HSE06 with spin–orbit coupling predicts that p-type carriers in tantalum(III) nitride (I41md, no. 109) has a Seebeck coefficient (1e+18 cm⁻³ doping, 300 K) of 325 μV K⁻¹, a Seebeck coefficient (1e+19 cm⁻³ doping, 300 K) of 147 μV K⁻¹ and a Seebeck coefficient (1e+20 cm⁻³ doping, 300 K) of 43 μV K⁻¹.

r2SCAN with spin–orbit coupling gives free carriers (electrons) in Ag3NbS4 (P-43m, no. 215) a Seebeck coefficient (1e+18 cm⁻³ doping, 300 K) of -636 μV K⁻¹, a Seebeck coefficient (1e+19 cm⁻³ doping, 300 K) of -438 μV K⁻¹, a Seebeck coefficient (1e+20 cm⁻³ doping, 300 K) of -245 μV K⁻¹ and a Seebeck coefficient (1e+21 cm⁻³ doping, 300 K) of -86 μV K⁻¹.

r2SCAN with spin–orbit coupling predicts that free carriers (electrons) in magnesium tellurite (Pnma, no. 62) has a Seebeck coefficient (1e+18 cm⁻³ doping, 300 K) of -670 μV K⁻¹, a Seebeck coefficient (1e+19 cm⁻³ doping, 300 K) of -472 μV K⁻¹, a Seebeck coefficient (1e+20 cm⁻³ doping, 300 K) of -277 μV K⁻¹ and a Seebeck coefficient (1e+21 cm⁻³ doping, 300 K) of -99 μV K⁻¹.

r2SCAN with spin–orbit coupling gives free carriers (electrons) in LaCoAl4 (Pmma, no. 51) (remark: The undoped crystal's own electrons and holes change the coefficient by 10 μV/K or more up to 10²¹ per cm³ at 300 K, up to 10²¹ at 600 K and up to 10²¹ at 900 K, and the second set's often at heavier doping and lower temperature too. Those values hang on the overlap, and on giving electrons and holes the same relaxation time. HSE06 gives these bands no gap) a Seebeck coefficient (1e+18 cm⁻³ doping, 300 K) of -5 μV K⁻¹, a Seebeck coefficient (1e+19 cm⁻³ doping, 300 K) of -6 μV K⁻¹, a Seebeck coefficient (1e+20 cm⁻³ doping, 300 K) of -9 μV K⁻¹ and a Seebeck coefficient (1e+21 cm⁻³ doping, 300 K) of -31 μV K⁻¹.

r2SCAN with spin–orbit coupling gives p-type carriers in Cu2BeSnSe4 (I-4, no. 82) (remark: The undoped crystal's own electrons and holes change the coefficient by 10 μV/K or more up to 10¹⁸ per cm³ at 600 K and up to 10¹⁹ at 900 K, and the second set's often at heavier doping and lower temperature too. Those values, of which some even have their sign reversed, hang on the gap, and on giving electrons and holes the same relaxation time. r2SCAN usually makes a gap too narrow. HSE06 gives these bands a gap of 1.12 eV) a Seebeck coefficient (1e+18 cm⁻³ doping, 300 K) of 555 μV K⁻¹, a Seebeck coefficient (1e+19 cm⁻³ doping, 300 K) of 360 μV K⁻¹, a Seebeck coefficient (1e+20 cm⁻³ doping, 300 K) of 185 μV K⁻¹ and a Seebeck coefficient (1e+21 cm⁻³ doping, 300 K) of 73 μV K⁻¹.

HSE06 with spin–orbit coupling predicts that p-type carriers in α-BBO (barium metaborate) has a Seebeck coefficient (1e+18 cm⁻³ doping, 300 K) of 714 μV K⁻¹, a Seebeck coefficient (1e+19 cm⁻³ doping, 300 K) of 515 μV K⁻¹, a Seebeck coefficient (1e+20 cm⁻³ doping, 300 K) of 316 μV K⁻¹ and a Seebeck coefficient (1e+21 cm⁻³ doping, 300 K) of 112 μV K⁻¹.

r2SCAN with spin–orbit coupling predicts that p-type carriers in PrSF (P4/nmm, no. 129) has a Seebeck coefficient (1e+18 cm⁻³ doping, 300 K) of 522 μV K⁻¹, a Seebeck coefficient (1e+19 cm⁻³ doping, 300 K) of 328 μV K⁻¹, a Seebeck coefficient (1e+20 cm⁻³ doping, 300 K) of 164 μV K⁻¹ and a Seebeck coefficient (1e+21 cm⁻³ doping, 300 K) of 72 μV K⁻¹.

HSE06 with spin–orbit coupling predicts that p-type carriers in CaYCuTe2Se (Cmcm, no. 63) has a Seebeck coefficient (1e+18 cm⁻³ doping, 300 K) of 362 μV K⁻¹, a Seebeck coefficient (1e+19 cm⁻³ doping, 300 K) of 177 μV K⁻¹, a Seebeck coefficient (1e+20 cm⁻³ doping, 300 K) of 75 μV K⁻¹ and a Seebeck coefficient (1e+21 cm⁻³ doping, 300 K) of 28 μV K⁻¹.

r2SCAN with spin–orbit coupling predicts that p-type carriers in Cu2CdGeTeS3 (Cm, no. 8) (remark: The undoped crystal's own electrons and holes change the coefficient by 10 μV/K or more up to 10¹⁸ per cm³ at 600 K and up to 10¹⁹ at 900 K, and the second set's often at heavier doping and lower temperature too. Those values, of which some even have their sign reversed, hang on the gap, and on giving electrons and holes the same relaxation time. r2SCAN usually makes a gap too narrow. HSE06 gives these bands a gap of 1.17 eV) has a Seebeck coefficient (1e+18 cm⁻³ doping, 300 K) of 533 μV K⁻¹, a Seebeck coefficient (1e+19 cm⁻³ doping, 300 K) of 342 μV K⁻¹, a Seebeck coefficient (1e+20 cm⁻³ doping, 300 K) of 185 μV K⁻¹ and a Seebeck coefficient (1e+21 cm⁻³ doping, 300 K) of 75 μV K⁻¹.

HSE06 with spin–orbit coupling predicts that holes in GeSb2Se4 (R3m) has a Seebeck coefficient (1e+18 cm⁻³ doping, 300 K) of 149 μV K⁻¹, a Seebeck coefficient (1e+19 cm⁻³ doping, 300 K) of 171 μV K⁻¹, a Seebeck coefficient (1e+20 cm⁻³ doping, 300 K) of 70 μV K⁻¹ and a Seebeck coefficient (1e+21 cm⁻³ doping, 300 K) of 23 μV K⁻¹.

r2SCAN with spin–orbit coupling predicts that free carriers (electrons) in Ag2ZnSiO4 (I-4, no. 82) (remark: The undoped crystal's own electrons and holes change the coefficient by 10 μV/K or more up to 10¹⁸ per cm³ at 900 K, and the second set's often at heavier doping and lower temperature too. Those values hang on the gap, and on giving electrons and holes the same relaxation time. r2SCAN usually makes a gap too narrow. HSE06 gives these bands a gap of 2.06 eV) has a Seebeck coefficient (1e+18 cm⁻³ doping, 300 K) of -352 μV K⁻¹, a Seebeck coefficient (1e+19 cm⁻³ doping, 300 K) of -167 μV K⁻¹ and a Seebeck coefficient (1e+20 cm⁻³ doping, 300 K) of -48 μV K⁻¹.

HSE06 with spin–orbit coupling gives free carriers (electrons) in molybdenum(IV) telluride (P-6m2, no. 187) a Seebeck coefficient (1e+18 cm⁻³ doping, 300 K) of -628 μV K⁻¹, a Seebeck coefficient (1e+19 cm⁻³ doping, 300 K) of -430 μV K⁻¹, a Seebeck coefficient (1e+20 cm⁻³ doping, 300 K) of -237 μV K⁻¹ and a Seebeck coefficient (1e+21 cm⁻³ doping, 300 K) of -82 μV K⁻¹.

r2SCAN with spin–orbit coupling predicts that p-type carriers in Ca2Sc2Si2O (I4/mmm, no. 139) (remark: The undoped crystal's own electrons and holes change the coefficient by 10 μV/K or more up to 10²⁰ per cm³ at 300 K, up to 10²⁰ at 600 K and up to 10²¹ at 900 K, and the second set's often at heavier doping and lower temperature too. Those values, of which some even have their sign reversed, hang on the overlap, and on giving electrons and holes the same relaxation time. r2SCAN can close a real gap) has a Seebeck coefficient (1e+18 cm⁻³ doping, 300 K) of -20 μV K⁻¹, a Seebeck coefficient (1e+19 cm⁻³ doping, 300 K) of -20 μV K⁻¹, a Seebeck coefficient (1e+20 cm⁻³ doping, 300 K) of -13 μV K⁻¹ and a Seebeck coefficient (1e+21 cm⁻³ doping, 300 K) of 16 μV K⁻¹.

r2SCAN with spin–orbit coupling predicts that free carriers (electrons) in LaPdSbO6 (P-31c, no. 163) has a Seebeck coefficient (1e+18 cm⁻³ doping, 300 K) of -729 μV K⁻¹, a Seebeck coefficient (1e+19 cm⁻³ doping, 300 K) of -531 μV K⁻¹, a Seebeck coefficient (1e+20 cm⁻³ doping, 300 K) of -333 μV K⁻¹ and a Seebeck coefficient (1e+21 cm⁻³ doping, 300 K) of -137 μV K⁻¹.

r2SCAN with spin–orbit coupling predicts that free carriers (electrons) in Y2ZnTiO6 (P21/c, no. 14) has a Seebeck coefficient (1e+18 cm⁻³ doping, 300 K) of -582 μV K⁻¹, a Seebeck coefficient (1e+19 cm⁻³ doping, 300 K) of -386 μV K⁻¹, a Seebeck coefficient (1e+20 cm⁻³ doping, 300 K) of -200 μV K⁻¹ and a Seebeck coefficient (1e+21 cm⁻³ doping, 300 K) of -78 μV K⁻¹.

HSE06 with spin–orbit coupling gives free carriers (electrons) in Mg3Al2N4 (C2/c, no. 15) a Seebeck coefficient (1e+18 cm⁻³ doping, 300 K) of -336 μV K⁻¹, a Seebeck coefficient (1e+19 cm⁻³ doping, 300 K) of -153 μV K⁻¹ and a Seebeck coefficient (1e+20 cm⁻³ doping, 300 K) of -42 μV K⁻¹.